At the PBEsol+DMFT level, orthorhombic Zr₃NiO (No. 63) (+1.5% biaxial strain in the (010) plane) shows an electronic specific heat coefficient Cel/T of 9.140 mJ/(mol K²).
According to PBEsol+DMFT, tetragonal VCo₅Cu₂ (No. 139) has an electronic specific heat coefficient Cel/T of 53.888 mJ/(mol K²).
According to PBEsol+DMFT, MgRh2Si (Fm-3m) has an electronic specific heat coefficient Cel/T of 2.548 mJ/(mol K²).
At the PBEsol+DMFT level, tetragonal CrFe₅Al₄ (No. 123) (+2.25% uniaxial strain along [001]) shows an electronic specific heat coefficient Cel/T of 47.82 mJ/(mol K²).
At the PBEsol+DMFT level, rhombohedral In₂CoNiBi₂ (No. 160) shows an electronic specific heat coefficient Cel/T of 9.126 mJ/(mol K²).
According to PBEsol+DMFT, orthorhombic Ru₅Ir (No. 65) has an electronic specific heat coefficient Cel/T of 15.906 mJ/(mol K²).
At the PBEsol+DMFT level, orthorhombic VFe₃ (No. 69) shows an electronic specific heat coefficient Cel/T of 72.92 mJ/(mol K²).
According to PBEsol+DMFT, rhombohedral Co₄Ag₃ (No. 166) (+0.75% uniaxial strain along [11-20]) has an electronic specific heat coefficient Cel/T of 115.29 mJ/(mol K²).
According to PBEsol+DMFT, the (110) facet of cubic ZrFeRhGa (No. 216) (8.6 Å film) has an electronic specific heat coefficient Cel/T of 22.652 mJ/(mol K²).
At the PBEsol+DMFT level, orthorhombic Co₃PdNi₄ (No. 25) shows an electronic specific heat coefficient Cel/T of 157.68 mJ/(mol K²).
According to PBEsol+DMFT, rhombohedral La₂Rh₃Au (No. 166) (on the lattice of La2Rh3Ni) has an electronic specific heat coefficient Cel/T of 10.044 mJ/(mol K²).
At the PBEsol+DMFT level, the (101̄1) facet of rhombohedral Mn₃Ge₂ (No. 166) (8.4 Å film) shows an electronic specific heat coefficient Cel/T of 47.000 mJ/(mol K²).